DFT results

| Formula | Functional | Remark | Result |
|---|---|---|---|
| cubic HfO<sub>2</sub>(111)/Ca<sub>5</sub>P<sub>3</sub>O<sub>12</sub>F(0001) interface | r²SCAN+rVV10 with HSE06 band edges | - | VBM of HfO<sub>2</sub> relative to Ca<sub>5</sub>P<sub>3</sub>O<sub>12</sub>F 0.76 eV; CBM of HfO<sub>2</sub> relative to Ca<sub>5</sub>P<sub>3</sub>O<sub>12</sub>F -1.35 eV |
| Ga<sub>2</sub>AsP(112) [zincblende (110)]/ZnSnP<sub>2</sub>(110) interface, coincidence cell 3 | HSE06 | not checked against measurements | VBM of Ga<sub>2</sub>AsP relative to ZnSnP<sub>2</sub> 0.12 eV; CBM of Ga<sub>2</sub>AsP relative to ZnSnP<sub>2</sub> 0.16 eV |